* Zn₂InO₆P in C2/c, holes in the valence band: HSE06 + spin-orbit coupling (PF/τ)_max (300 K) 17 ×10¹⁰ W/(m K² s), (PF/τ)_max (600 K) 27 ×10¹⁰ W/(m K² s), (PF/τ)_max (900 K) 30 ×10¹⁰ W/(m K² s)
* KPuO2(NO3)3 in C2/c: r²SCAN+U minimum N–O interatomic distance 1.21 Å, minimum Pu–O interatomic distance 1.73 Å, minimum K–O interatomic distance 2.90 Å
* GaIn₂P₂As in Immm, at 20 GPa: hybrid DFT (HSE06) electronic DOS in a window of about ±0.2 eV centered on the Fermi energy 0.354 states/eV per atom
* chalcopyrite AgAlSe2 in I-42d, Se on Al's site: r²SCAN with HSE06 band edges (-2/-3) defect level above the top of the valence band 2.19 eV, (-2/-3) defect level below the bottom of the conduction band 0.12 eV